DFT results

half-Heusler TiIrSb (F-43m) | optB86b-vdW | crystal density 10.38 g/cm3 | E_hull (compound itself excluded from the hull) -132 meV per atom
ZrICl (P1), P1 order | HSE06+D3 | crystal density 4.934 g/cm3 | average nearest-neighbor distance ⟨dNN⟩ 2.719 angstrom | unit cell dimension a 7.024 angstrom | b lattice parameter 7.411 angstrom | c 7.698 angstrom
CaNbF6 (P-1) | DFT (r2SCAN) | crystal density 2.72 g/cm3
Li4Ca3Si2N6 (C2/m) | DFT (r2SCAN) | crystal density 2.87 g/cm3 | E_hull (compound itself excluded from the hull) -28 meV per atom | cohesive energy of the solid 4.53 eV per atom
Y4In3SnN4 (P4/nmm) | DFT (r2SCAN) | crystal density 6.39 g/cm3 | E_hull (compound itself excluded from the hull) 72 meV per atom | cohesive energy of the solid 5.07 eV per atom | density of states at the Fermi energy 0.19 per eV per atom
Zr6CoAl2 (P-62m) | DFT (r2SCAN) | crystal density 6.04 g/cm3 | E_hull (compound itself excluded from the hull) 9 meV per atom | cohesive energy of the solid 5.45 eV per atom | density of states at the Fermi energy 1.00 per eV per atom [experimental value: density = 6.08 g/cm³ (β1-K2UF6 type, X-ray density, X-ray powder diffraction)]
Ce6PuO12 (R-3) | DFT (r2SCAN) | crystal density 7.18 g/cm3 | E_hull (compound itself excluded from the hull) -2 meV per atom | cohesive energy of the solid 6.94 eV per atom | density of states at the Fermi energy 1.33 per eV per atom
AuRuF6 (C2/m) | r²SCAN+rVV10 | crystal density 6.37 g/cm3
rock salt BaTe (Fm-3m) | DFT (r2SCAN) | crystal density 4.99 g/cm3 | cohesive energy of the solid 4.27 eV per atom [experimental value: density = 5.13 g/cm³ (298 K), cohesive energy = 707 kJ/mol, or 3.66 eV per atom (heats of formation)]
Y3Ta12NbO36 (P1), nonmagnetic calculation | r²SCANh | crystal density 8.19 g/cm3
27R-SiC | DFT (r2SCAN) | crystal density 3.22 g/cm3 | E_hull (compound itself excluded from the hull) -299 meV per atom | cohesive energy of the solid 6.44 eV per atom [experimental value: density = 3.21 g/cm³ (27R); SiC (phase not stated): cohesive energy = 1185 kJ/mol]
V9Mo4 (R-3m) | DFT-PBEsol | crystal density 7.768 g/cm3 | average nearest-neighbor distance ⟨dNN⟩ 2.488 angstrom | unit cell dimension a 4.881 angstrom | c 26.18 angstrom | mean first-shell distance ⟨R⟩ for the Mo site 2.879 angstrom
NdErFe17 (R3m) | DFT (r2SCAN) | crystal density 7.97 g/cm3 | E_hull (compound itself excluded from the hull) 39 meV per atom | density of states at the Fermi energy 0.60 per eV per atom
YRhO3 (Pnma) | DFT (r2SCAN) | crystal density 6.99 g/cm3 | E_hull (compound itself excluded from the hull) -45 meV per atom | cohesive energy of the solid 6.06 eV per atom
Y9C (P63/mcm) | DFT (r2SCAN) | crystal density 4.37 g/cm3 | E_hull (compound itself excluded from the hull) 26 meV per atom | cohesive energy of the solid 4.57 eV per atom | density of states at the Fermi energy 0.54 per eV per atom
Gd2IrO5 (C2/m) | r²SCAN+rVV10 | crystal density 8.86 g/cm3 | E_hull (compound itself excluded from the hull) 43 meV per atom | cohesive energy of the solid 6.51 eV per atom | density of states at the Fermi energy 0.07 per eV per atom
Mn2Fe3 (C2/c) | DFT (r2SCAN) | crystal density 6.94 g/cm3 | E_hull (compound itself excluded from the hull) 175 meV per atom | cohesive energy of the solid 3.92 eV per atom | density of states at the Fermi energy 0.56 per eV per atom
Ta2Mn2Fe2Si5 (Ibam) | DFT (r2SCAN) | crystal density 8.52 g/cm3 | E_hull (compound itself excluded from the hull) 35 meV per atom | cohesive energy of the solid 5.42 eV per atom | density of states at the Fermi energy 0.42 per eV per atom
ilmenite CdSnO3 (R-3) | DFT (r2SCAN) | crystal density 7.13 g/cm3 | E_hull (compound itself excluded from the hull) 1 meV per atom | cohesive energy of the solid 4.21 eV per atom [experimental value: CdSnO3 (perovskite type, Pnma): density = 7.615 g/cm³ (X-ray cell volume)]
NOClF4 (I4cm), under 4.5 GPa | r²SCAN+D3(BJ) | crystal density 2.754 g/cm3 | average nearest-neighbor distance ⟨dNN⟩ 1.585 angstrom | minimum first-shell coordination distance d_min of Cl 1.731 angstrom | longest Cl–neighbour distance in the first coordination sphere 1.875 angstrom | relative volume change -12.68 %
PtTiGa (P63/mmc) | DFT (r2SCAN) | crystal density 11.29 g/cm3 | average nearest-neighbor distance ⟨dNN⟩ 2.607 angstrom | unit cell dimension a 4.465 angstrom | c 5.330 angstrom | ⟨d⟩ from the Ti site to its 3 NNs 2.578 angstrom
Ba2MgPd4Sn3 (P-4m2) | DFT (r2SCAN) | crystal density 7.39 g/cm3
MgCdZn2S4 (I-42m) | DFT (r2SCAN) | crystal density 3.79 g/cm3 | E_hull (compound itself excluded from the hull) 25 meV per atom | cohesive energy of the solid 3.28 eV per atom
Cs8Cu16PdV7Se32 (P1) | r²SCAN+rVV10 | crystal density 5.11 g/cm3 | E_hull (compound itself excluded from the hull) 28 meV per atom | cohesive energy of the solid 3.87 eV per atom